Formula, Symmetry, System, Theory, Result
Cu2MnCl4, I-42m, -, DFT-HSE06, calculated min. direct gap 3.14 eV; calculated density 3.22 g/cm^3; E_compound − E_competing phases 22 meV per atom
La6PtZn5 intermetallic, "Cmmm, orthorhombic", -, DFT-r2SCAN, number of electrons in occupied 5d states per La atom 2.5; centre of gravity of the occupied La 5d states with respect to the Fermi energy -1.82 eV; number of electrons in occupied 4f states per La atom 0.2; centre of gravity of the occupied La 4f states with respect to the Fermi energy -1.24 eV; number of electrons in occupied 5d states per Pt atom 8.9; centre of gravity of the occupied Pt 5d states with respect to the Fermi energy -3.36 eV
Ca2Mg(PO4)2·2H2O, P-1, at 300 K, DFT-r2SCAN, phononic part of the thermal conductivity for heat flow along the crystallographic a axis 4.3 W m⁻¹ K⁻¹; κ_lat (b axis) 4.2 W m⁻¹ K⁻¹; κ_lat (c axis) 3.2 W m⁻¹ K⁻¹
Ge1 S1 Se1 Sn1, "P21/m, monoclinic", "two-dimensional crystal, 1-layer", DFT (LDA), calculated E_g 0.79 eV